| compound | space group | method | result |
|---|---|---|---|
| Ti2Ge | I4/mmm | r2SCAN | energy above hull 24 meV/atom; cohesive energy 5.06 eV/atom; states at Fermi level 0.68 per eV per atom; unenhanced Sommerfeld coefficient 4.80 mJ/(mol K²); density 5.72 g/cm³ |
| Sr2CuZnO2Se2 | P3m1 | r2SCAN | isochoric heat capacity (50 K) 60.8 J/(mol K); isochoric heat capacity (100 K) 118.4 J/(mol K); isochoric heat capacity (200 K) 164.8 J/(mol K); isochoric heat capacity (298 K) 181.6 J/(mol K); isochoric heat capacity (600 K) 194.4 J/(mol K); isochoric heat capacity (1000 K) 197.6 J/(mol K) |